Calculations on Ta$_3$Si$_5$Ge (#5) with MACE-MPA-0 (machine-learned potential) yield a volume of the conventional unit cell (18 atoms) of 264.7 Å³.
With r2SCAN, we obtain for the hafnium niobium germanide Hf$_2$NbGe (#123) a volume of the unit cell of 75.66 Å³ and a number of atoms in the cell of 4.
With r2SCAN, we obtain for rocksalt InP (#225) a unit cell volume of 166.0 Å³ and a number of formula units Z of 4.
With rigid-ion Morse (force field), we obtain for the barium aluminum zirconium oxide BaAl$_2$ZrO$_6$ (#123) a volume of the conventional unit cell of 105.6 Å³ and a number of atoms in the cell of 10.
With r2SCAN, we obtain for the hafnium nitride HfN (#194) a volume of the unit cell of 92.88 Å³ and a number of formula units Z of 4.
Calculations on LaCu$_2$PuO$_2$S$_2$ (#99) with r2SCAN yield a cell volume (Z = 1) of 131.0 Å³.
With PET-OMAD-S (machine-learned potential), we obtain for NaYS2 (R-3m) a cell volume (hexagonal axes, 12 atoms) of 265.1 Å³.
Calculations on CaAcBC2 (P21/m) with r2SCAN yield a unit cell volume of 176.9 Å³ and a number of atoms in the cell of 10.
With r2SCAN, we obtain for the barium scandium oxide Ba$_4$Sc$_3$O$_{10}$ (#139) a conventional cell volume of 524.3 Å³ and a number of formula units Z of 2.
Calculations on ordered Hf$_{0.6}$Zr$_{0.4}$N (#166) with PBEsol yield a conventional cell volume (hexagonal axes) of 345.7 Å³, a number of atoms in the cell of 30 and a volume per atom of 11.52 Å³.
Calculations on the titanium ruthenium arsenide Ti$_4$Ru$_7$As$_6$ (#229) with r2SCAN yield a cell volume V of 505.6 Å³ and a number of formula units Z of 2.
Calculations on the potassium sodium niobium oxide KNaNb$_2$O$_6$ (#38) with HSE06 yield a unit cell volume of 252.4 Å³ and a number of atoms in the cell of 20.
With r²SCAN+D3(BJ), we obtain for CuSiO$_3$ (#51) (remark: not the ground state) a cell volume V of 112.4 Å³ and a number of formula units Z of 2.
With r2SCAN, we obtain for the tantalum molybdenum oxide Ta$_2$MoO$_7$ (#14) a cell volume (Z = 4) of 468.0 Å³.
With rev-vdW-DF2, we obtain for hcp Xe (#194) a cell volume V (2 atoms) of 119.9 Å³.
With r2SCAN, we obtain for the barium lanthanum titanium nitride BaLaTi$_2$N$_5$ (#123) a unit cell volume (Z = 1) of 128.7 Å³ and a volume per atom of 14.30 Å³.
With HSEsol, we obtain for Ca2OS (R-3m) a volume of the unit cell (hexagonal axes, 12 atoms) of 211.8 Å³.
Calculations on the lithium titanium selenide LiTi$_3$Se$_6$ (#164) with LDA yield a unit cell volume of 193.1 Å³ and a number of formula units Z of 1.
Calculations on ordered P$_2$Te$_{1.5}$Se$_{1.5}$ (#8) with r²SCAN+rVV10 yield a cell volume V (20 atoms) of 503.0 Å³.
Calculations on ordered InBr$_{0.5}$I$_{0.5}$ (#12) with PET-OMat-S (machine-learned potential) yield a volume of the conventional unit cell (16 atoms) of 589.9 Å³ and a volume per atom of 36.87 Å³.
With HSE12s, we obtain for the scandium manganese carbide ScMn$_2$C$_2$ (#70) a unit cell volume (40 atoms) of 413.1 Å³.
Calculations on the palladium platinum tin phosphide Pd$_4$PtSnP (#51) with r2SCAN yield a cell volume V (14 atoms) of 219.1 Å³.
Calculations on the calcium scandium zirconium oxide CaSc$_2$ZrO$_6$ (#148) with r2SCAN yield a conventional cell volume (hexagonal axes, 30 atoms) of 422.1 Å³.
Calculations on Li2Nd3In4 (Amm2) with r2SCAN yield a unit cell volume of 474.7 Å³ and a number of formula units Z of 2.